Crystal & Symmetry & Method & ΔH$_{f}$ [eV atom⁻¹] \\
\hline
CuAg$_{4}$ & P4/nmm & DFT-r2SCAN & 0.03 \\
Cu$_{4}$Au$_{3}$Ga & Immm & DFT-r2SCAN & -0.06 \\
TaAlSn & Imma & DFT-r2SCAN & 0.07 \\
IrTa$_{2}$O$_{6}$ & P4$_{2}$/mnm & DFT-r2SCAN & -2.33 \\
Cd1 Ho1 Li1 P2 & Pnma, no. 62 & DFT-r2SCAN & -0.94 \\
ordered Sr$_{0.5}$Ca$_{0.5}$Se$_{2}$ & P4/nbm & DFT-HSE06 & -1.46 \\
ordered W$_{0.4}$Mo$_{0.6}$ & I4/mmm & DFT-r2SCAN & 0.00 \\
Er2ZnGe3 & Pnma & DFT-r2SCAN & -0.71 \\